1. In4Se3 [Pnnm]: r²SCAN total spin moment 0.00 μB per formula unit
2. Cd5FeY [P4/mmm]: r²SCAN (remark: not the ground state) total spin moment 0.00 μB per formula unit